Computed values

DFT-r2SCAN gives Pd4B (I41/amd) an energy above hull (E_hull) of 78 meV per atom, a cohesive energy per atom of 4.69 eV/atom, a density of states at the Fermi level of 0.32 per eV per atom, a band-structure Sommerfeld coefficient γ_band of 3.75 mJ/(mol K²) and a theoretical density of 10.57 g/cm^3.

DFT-r2SCAN gives Sc₂FeRh (P4/mmm, #123) an energy above hull (E_hull) of 123 meV per atom, a cohesive energy per atom of 5.02 eV/atom, a density of states at the Fermi level of 0.85 per eV per atom, a band-structure Sommerfeld coefficient γ_band of 8.00 mJ/(mol K²) and a theoretical density of 6.17 g/cm^3.

DFT-r2SCAN predicts that Sc₈CP₃Te₄ (R3̄m, #166) has an energy above hull (E_hull) of 42 meV per atom, a cohesive energy per atom of 5.12 eV/atom, a density of states at the Fermi level of 0.41 per eV per atom, a band-structure Sommerfeld coefficient γ_band of 15.4 mJ/(mol K²), a theoretical density of 4.81 g/cm^3 and a formation energy per atom including spin-orbit coupling of -1.422 eV/atom.

DFT-r2SCAN gives LaNiAgP₂ (P4/nmm, #129) an energy above hull (E_hull) of 12 meV per atom, a cohesive energy per atom of 4.57 eV/atom, a density of states at the Fermi level of 0.27 per eV per atom, a band-structure Sommerfeld coefficient γ_band of 3.15 mJ/(mol K²) and a theoretical density of 6.96 g/cm^3.

DFT-r2SCAN gives Ba₂AuO₄ (I4/mmm, #139) an energy above hull (E_hull) of 60 meV per atom, a cohesive energy per atom of 4.52 eV/atom, a density of states at the Fermi level of 0.08 per eV per atom, a band-structure Sommerfeld coefficient γ_band of 1.33 mJ/(mol K²), a theoretical density of 7.76 g/cm^3 and a formation energy per atom including spin-orbit coupling of -1.851 eV/atom.

DFT-r2SCAN gives Sc₂TiAs₃ (I4/mmm, #139) an energy above hull (E_hull) of 56 meV per atom, a cohesive energy per atom of 4.92 eV/atom, a density of states at the Fermi level of 0.38 per eV per atom, a band-structure Sommerfeld coefficient γ_band of 5.34 mJ/(mol K²) and a theoretical density of 5.19 g/cm^3.

DFT-r2SCAN gives Ca2AuGeSi2 (Fmmm) an energy above hull (E_hull) of 0.0 meV per atom, a cohesive energy per atom of 4.15 eV/atom, a density of states at the Fermi level of 0.12 per eV per atom, a band-structure Sommerfeld coefficient γ_band of 1.68 mJ/(mol K²), a theoretical density of 5.19 g/cm^3 and a formation energy per atom including spin-orbit coupling of -0.696 eV/atom.

DFT-r2SCAN gives Co3Rh2Pt2 (C2/m) an energy above hull (E_hull) of 38 meV per atom, a cohesive energy per atom of 5.26 eV/atom, a density of states at the Fermi level of 0.94 per eV per atom, a band-structure Sommerfeld coefficient γ_band of 15.61 mJ/(mol K²), a theoretical density of 13.89 g/cm^3 and a formation energy per atom including spin-orbit coupling of -0.051 eV/atom.

DFT-r2SCAN predicts that HfTi3Bi (C2/m) has an energy above hull (E_hull) of 6 meV per atom, a cohesive energy per atom of 4.69 eV/atom, a density of states at the Fermi level of 0.48 per eV per atom, a band-structure Sommerfeld coefficient γ_band of 5.65 mJ/(mol K²), a theoretical density of 8.73 g/cm^3 and a formation energy per atom including spin-orbit coupling of -0.130 eV/atom.

r2SCAN+U gives infinite-layer LaNiO₂ an energy above hull (E_hull) of 230 meV per atom, a density of states at the Fermi level of 0.11 per eV per atom, a band-structure Sommerfeld coefficient γ_band of 1.00 mJ/(mol K²) and a theoretical density of 7.19 g/cm^3.

DFT-r2SCAN gives MnNi6Rh5 (Immm) an energy above hull (E_hull) of 48 meV per atom, a cohesive energy per atom of 4.90 eV/atom, a density of states at the Fermi level of 0.85 per eV per atom, a band-structure Sommerfeld coefficient γ_band of 24.1 mJ/(mol K²) and a theoretical density of 10.28 g/cm^3.

DFT-r2SCAN gives ErPtGe2 (Immm) (remark: 4f levels left out) an energy above hull (E_hull) of 21 meV per atom, a density of states at the Fermi level of 0.26 per eV per atom, a band-structure Sommerfeld coefficient γ_band of 2.44 mJ/(mol K²), a theoretical density of 11.1 g/cm^3 and a formation energy per atom including spin-orbit coupling of -0.894 eV/atom.

DFT-r2SCAN predicts that YNi10Si2 (P4/nmm) has an energy above hull (E_hull) of 17 meV per atom, a cohesive energy per atom of 5.02 eV/atom, a density of states at the Fermi level of 0.73 per eV per atom, a band-structure Sommerfeld coefficient γ_band of 22.4 mJ/(mol K²) and a theoretical density of 7.99 g/cm^3.

DFT-r2SCAN gives Mg₅Pt₆Ge (Cmmm, #65) an energy above hull (E_hull) of 24 meV per atom, a cohesive energy per atom of 4.70 eV/atom, a density of states at the Fermi level of 0.22 per eV per atom, a band-structure Sommerfeld coefficient γ_band of 6.1 mJ/(mol K²), a theoretical density of 12.3 g/cm^3 and a formation energy per atom including spin-orbit coupling of -0.783 eV/atom.

DFT-r2SCAN predicts that NiIr₄ (R3̄m, #166) has an energy above hull (E_hull) of 28 meV per atom, a cohesive energy per atom of 6.61 eV/atom, a density of states at the Fermi level of 1.03 per eV per atom, a band-structure Sommerfeld coefficient γ_band of 12.20 mJ/(mol K²), a theoretical density of 20.19 g/cm^3 and a formation energy per atom including spin-orbit coupling of 0.013 eV/atom.

DFT-r2SCAN predicts that Ta₅Nb₂ (I4/mmm, #139) has an energy above hull (E_hull) of 6 meV per atom, a cohesive energy per atom of 7.52 eV/atom, a density of states at the Fermi level of 1.29 per eV per atom, a band-structure Sommerfeld coefficient γ_band of 21.28 mJ/(mol K²), a theoretical density of 14.35 g/cm^3 and a formation energy per atom including spin-orbit coupling of -0.004 eV/atom.

DFT-r2SCAN gives FePd4Ag (Pmmm) an energy above hull (E_hull) of 43 meV per atom, a cohesive energy per atom of 4.08 eV/atom, a density of states at the Fermi level of 0.50 per eV per atom, a band-structure Sommerfeld coefficient γ_band of 7.08 mJ/(mol K²) and a theoretical density of 10.92 g/cm^3.

r2SCAN+rVV10 predicts that La₄SbTe₃ (Cmmm, #65) has an energy above hull (E_hull) of 0.0 meV per atom, a cohesive energy per atom of 5.19 eV/atom, a density of states at the Fermi level of 0.54 per eV per atom, a band-structure Sommerfeld coefficient γ_band of 10.16 mJ/(mol K²), a theoretical density of 6.47 g/cm^3 and a formation energy per atom including spin-orbit coupling of -1.784 eV/atom.

DFT-r2SCAN gives CaRh₆Zn₅ (Immm, #71) an energy above hull (E_hull) of 87 meV per atom, a cohesive energy per atom of 3.88 eV/atom, a density of states at the Fermi level of 0.51 per eV per atom, a band-structure Sommerfeld coefficient γ_band of 14.5 mJ/(mol K²) and a theoretical density of 9.60 g/cm^3.

DFT-r2SCAN predicts that Ca₂AuGa₇ (P4mm, #99) has an energy above hull (E_hull) of 0.0 meV per atom, a cohesive energy per atom of 3.24 eV/atom, a density of states at the Fermi level of 0.21 per eV per atom, a band-structure Sommerfeld coefficient γ_band of 4.8 mJ/(mol K²), a theoretical density of 6.44 g/cm^3 and a formation energy per atom including spin-orbit coupling of -0.506 eV/atom.

DFT-r2SCAN predicts that La₂Pd₂Cu (C2/m, #12) has an energy above hull (E_hull) of 38 meV per atom, a cohesive energy per atom of 4.64 eV/atom, a density of states at the Fermi level of 0.60 per eV per atom, a band-structure Sommerfeld coefficient γ_band of 7.10 mJ/(mol K²) and a theoretical density of 7.89 g/cm^3.

r2SCAN+rVV10 gives NbVSe₅ (P2₁/m, #11) an energy above hull (E_hull) of 0.0 meV per atom, a cohesive energy per atom of 4.43 eV/atom, a density of states at the Fermi level of 0.32 per eV per atom, a band-structure Sommerfeld coefficient γ_band of 5.32 mJ/(mol K²) and a theoretical density of 5.88 g/cm^3.

r2SCAN+U+rVV10 gives KCaMnBr₆ (P3̄1c, #163) an energy above hull (E_hull) of 90 meV per atom, a density of states at the Fermi level of 1.04 per eV per atom, a band-structure Sommerfeld coefficient γ_band of 22.05 mJ/(mol K²) and a theoretical density of 3.44 g/cm^3.

DFT-r2SCAN predicts that Ti6Nb2Bi (P21/m) has an energy above hull (E_hull) of 43 meV per atom, a cohesive energy per atom of 4.85 eV/atom, a density of states at the Fermi level of 0.88 per eV per atom, a band-structure Sommerfeld coefficient γ_band of 18.72 mJ/(mol K²), a theoretical density of 6.87 g/cm^3 and a formation energy per atom including spin-orbit coupling of -0.025 eV/atom.

DFT-r2SCAN predicts that Fe₂Pt (C2/m, #12) has an energy above hull (E_hull) of 43 meV per atom, a cohesive energy per atom of 5.21 eV/atom, a density of states at the Fermi level of 0.61 per eV per atom, a band-structure Sommerfeld coefficient γ_band of 4.35 mJ/(mol K²), a theoretical density of 12.66 g/cm^3 and a formation energy per atom including spin-orbit coupling of -0.202 eV/atom.

DFT-r2SCAN predicts that Gd₂Ni₂Al (Immm, #71) has an energy above hull (E_hull) of 0.0 meV per atom, a cohesive energy per atom of 4.65 eV/atom, a density of states at the Fermi level of 0.71 per eV per atom, a band-structure Sommerfeld coefficient γ_band of 8.35 mJ/(mol K²) and a theoretical density of 8.05 g/cm^3.

r2SCAN+rVV10 predicts that RbCuPtSe3 (P21/m) has an energy above hull (E_hull) of 45 meV per atom, a cohesive energy per atom of 3.81 eV/atom, a density of states at the Fermi level of 0.27 per eV per atom, a band-structure Sommerfeld coefficient γ_band of 3.78 mJ/(mol K²), a theoretical density of 6.66 g/cm^3 and a formation energy per atom including spin-orbit coupling of -0.609 eV/atom.

DFT-r2SCAN gives VPd₂Au₆ (C2/m, #12) an energy above hull (E_hull) of 4 meV per atom, a cohesive energy per atom of 3.84 eV/atom, a density of states at the Fermi level of 0.38 per eV per atom, a band-structure Sommerfeld coefficient γ_band of 8.10 mJ/(mol K²), a theoretical density of 16.02 g/cm^3 and a formation energy per atom including spin-orbit coupling of -0.135 eV/atom.

DFT-r2SCAN gives Sc₃Ni₂Al₄ (P6̄, #174) an energy above hull (E_hull) of 12 meV per atom, a cohesive energy per atom of 4.60 eV/atom, a density of states at the Fermi level of 0.30 per eV per atom, a band-structure Sommerfeld coefficient γ_band of 6.30 mJ/(mol K²) and a theoretical density of 4.01 g/cm^3.

DFT-r2SCAN predicts that ScRh₂Ge₂ (I4/mmm, #139) has an energy above hull (E_hull) of 84 meV per atom, a cohesive energy per atom of 5.34 eV/atom, a density of states at the Fermi level of 0.48 per eV per atom, a band-structure Sommerfeld coefficient γ_band of 5.60 mJ/(mol K²) and a theoretical density of 7.94 g/cm^3.

DFT-r2SCAN gives CaPd₃Bi₃ (C2/m, #12) an energy above hull (E_hull) of 85 meV per atom, a cohesive energy per atom of 3.47 eV/atom, a density of states at the Fermi level of 0.36 per eV per atom, a band-structure Sommerfeld coefficient γ_band of 6.02 mJ/(mol K²), a theoretical density of 9.96 g/cm^3 and a formation energy per atom including spin-orbit coupling of -0.394 eV/atom.

r2SCAN+rVV10 gives La₄NiSe₃ (P2/c, #13) an energy above hull (E_hull) of 43 meV per atom, a cohesive energy per atom of 5.47 eV/atom, a density of states at the Fermi level of 0.50 per eV per atom, a band-structure Sommerfeld coefficient γ_band of 9.36 mJ/(mol K²) and a theoretical density of 6.35 g/cm^3.